Calculated properties

crystal & symmetry & theory & average volume per atom [Å3/atom] \\
\hline
Cs$_2$Zn$_3$N$_2$Te & P6/mmm & MACE-MPA-0 (machine-learned potential) & 30.2 \\